DFT (LDA) gives FH₃K₂Mg (space group Immm) (-1% biaxial strain in the (001) plane) an E_strained − E_unstrained of 0.975 meV/atom and an avg. in-plane stress (+ = tension) of -0.896 GPa.
r²SCAN+rVV10 shifted to the HSE06 gap gives C₂₂H₂₀N₂O₁₈U₂ (space group P1̄) a RI at 589 nm (vibration direction 48° from b) of 1.67, a refractive index at 27° from [001] at a wavelength of 589 nm of 1.83 and a refractive index at 589 nm for light polarized at 39° to a of 1.96.
DFT (r2SCAN) gives Ag₆GaMg₅ (space group Immm) a crystal density of 6.562 g/cm³, a mean distance to the closest neighbouring atom of 2.804 angstrom, a unit-cell parameter a of 4.639 angstrom, a b lattice parameter of 6.541 angstrom, a lattice constant c of 13.98 angstrom and a ⟨d⟩ from the Ga site to its 14 NNs of 3.015 angstrom.
r²SCAN0 predicts that BrHILa (space group R3m) (at 2 GPa) has a calculated minimum vertical band gap of 5.371 eV.